formula; symmetry; method; d ln μ/d ln V of the magnetic moment μ; bulk modulus −V(∂P/∂V) [GPa]
Pt2VTi5; P-4m2, No. 115; r2SCAN; 4.44; 165
Cr6C3N; C2/m, No. 12; r2SCAN; 2.61; 181
FeMo4Ta5; P4/mmm, No. 123; r2SCAN; 3.18; 232
TiRh2S4; C2/m, No. 12; r2SCAN; 1.91; 102